Q: What does r2SCAN+rVV10 give for ordered Mg0.25Hg0.25Zn0.5Te(102) [I-42m]?
A: The VBM depth below vacuum is 5.5 eV.

Task: estimate the r2SCAN+rVV10 result for the (101) surface of HgCd2Te3 [Cc] (ending in HgCd2Te3 over HgCd2Te3, from the bulk band edges).
Answer: VBM depth below vacuum 5.4 eV